Pb₂HgZnS₄ [#156], constrained to the Cd₂HgZnS₄ lattice / HSE06 (remark: without LO-TO splitting) / highest zone-center phonon frequency 363 cm⁻¹
Sr₃Ga₄O₉ [#2], silicon substitutional on gallium, 2i site at (0.25, 0.75, 0.44) / HSE06 / transition level above valence band (+1/0) 4.63 eV / transition level below conduction band (+1/0) 0.06 eV
C16H38Br2N2O2 [P-1] / r2SCAN+rVV10 shifted to the HSE06 gap / onset of direct absorption at 1 per μm 6.61 eV / calculated onset above band gap 0.16 eV / onset of direct absorption at 10 per μm 6.80 eV / direct absorption at 589 nm 0.00 per μm / efficiency of an ideal solar cell 0.5 μm thick by direct absorption 0.0 %
Ca₃Fe₃N₅ [#2], N 1s, reference: TiN, in space group 225 / r²SCAN / binding energy from the valence band top 395.90 eV / binding energy shift -1.27 eV / initial state part of the shift -1.26 eV / screening part of the shift -0.01 eV
Cs2CaSnCl6 [Fm-3m] / HSE06 / calculated band gap 4.5 eV
Li₂InGaSe₂Te₂ [#5] / r²SCAN / density 4.521 g/cm³ / mean distance to the nearest neighbour 2.543 Å / lattice constant a 8.752 Å / lattice constant b 11.74 Å / lattice constant c 6.087 Å / β of the conventional cell 134.1 °
Hf₂CuP [#11] / r²SCAN / permittivity at 633 nm (ε1) 5.1 / permittivity at 633 nm (ε2) 13
LiAl₂IO₆ [#146] / PBEsol / volume 10 Å³ per atom
ordered In₀.₅Al₀.₅P [#115] / r2SCAN shifted to the HSE06 gap / calculated onset above band gap 0.25 eV / onset of direct absorption at 10 per μm 3.34 eV / direct absorption at 589 nm 0.00 per μm / efficiency of an ideal solar cell 0.5 μm thick by direct absorption 10.1 %
Zr₆Ni₁₆Ga₇ [#225] / r²SCAN / nearest neighbours (Ni–Ga) 2.37 Å / nearest neighbours (Zr–Ni) 2.80 Å
ZrCrSi [P4/nmm] / r²SCAN / mean interband ε2 from 800 to 2500 nm 28
SrCaMgSi2O7 [P21] / r²SCAN (remark: signs depend on the cell's orientation) / Pockels coefficient (r22) -1.00 pm/V / Pockels coefficient (r43) -0.49 pm/V / Pockels coefficient (r32) -0.43 pm/V / Pockels coefficient (r12) -0.33 pm/V / Pockels coefficient (r63) 0.25 pm/V / Pockels coefficient (r41) 0.05 pm/V
SmZn [Pm-3m] / r²SCAN (remark: metallic, and in good metals electrons carry most of the heat) / longitudinal sound speed 3.53 km/s / transverse sound speed 1.93 km/s / mean sound speed 2.15 km/s / Debye temperature 223 K / minimum lattice thermal conductivity 0.50 W/(m K)
Ca₅Rh₁₉P₁₂ [#189] / r²SCAN / interband ε2 (3 eV) 13 / interband ε2 (5 eV) 7.0
Al₂SbTe₄ [#126], T = 300 K / r2SCAN+rVV10 / cubic forces at classical thermal displacements percent of harmonic 19 / four phonon percent of heat carrying phonons scattering 7 / tunnelling percent of conductivity 6
Cs₄BeBi₂ [#166] / r2SCAN+rVV10 / volume 51 Å³ per atom
palladium difluoride [#14] / HSE06 / calculated band gap 2.6 eV
Ni₅Pd₂Pt₅ [#12] / r²SCAN / nearest neighbours (Ni–Pt) 2.60 Å / nearest neighbours (Ni–Pd) 2.62 Å
ordered SnS₁.₅Se₀.₅ [#156] / rev-vdW-DF2 / formation energy -0.2 eV per atom
europium hafnate pyrochlore / r²SCAN / effective density of valence states at 300 K 2.6e+20 per cm³ / distance to the next valence band of its spin 0.00 eV / distance to the valence top of the other spin 0.41 eV
Y₆Co₂Ru [#71] / r²SCAN / volume 24 Å³ per atom
NaBa₃TaO₆ [#167], antisite tantalum on the sodium sublattice / r2SCAN with HSE06 band edges (remark: further charges may be stable) / unpaired electrons (charge +4) 0.00 / unpaired electrons (charge +3) 1 / unpaired electrons (charge +2) 2 / unpaired electrons (charge 0) 2
Ba₃SiSe₅ [#186] / r²SCAN / density 4.35 g/cm³ / energy above competing phases 93 meV/atom / cohesive energy 4.37 eV/atom [measured: Ba3SiSe5 (orthorhombic, Pnma): density = 5.035 g/cm³ (calculated from X-ray cell)]
SrLa₂S₂F₄ [#139], chlorine substitutional on sulfur / HSE06 (remark: further charges may be stable) / transition level above valence band (+1/0) 2.70 eV / transition level below conduction band (+1/0) 0.04 eV